Calculated properties

DFT-r2SCAN predicts that CeRuSnH2 (P6_3/mmc) has a unit-cell volume (10 atoms) of 153.2 Å³.
DFT-r2SCAN predicts that Ni4SnGe3 (P-6m2) has a volume of the unit cell of 116.7 Å³ and a number of formula units Z of 1.
SevenNet-0 (machine-learned potential) gives La4Ga2Al (R-3m) a volume of the unit cell (hexagonal axes) of 641.0 Å³ and a number of atoms in the cell of 21.
PET-OMat-S (machine-learned potential) gives Fe2Pt2CoNi2 (C2/m) a unit cell volume of 167.8 Å³ and a number of atoms in the cell of 14.